First-principles data

SiO2-Na2O-TiO2 glass (molar ratio 80.6:7.5:11.8) by r²SCAN with HSE06's shift (remark: a learned potential made the glass) -> computed Tauc band gap 5.286 eV, n (λ = 633 nm) 1.547
Te37Se35Ge28 glass by r²SCAN with HSE06's shift (remark: a learned potential made the glass; this method failed a lab check: Tauc gap, between like materials) -> computed Tauc band gap 0.876 eV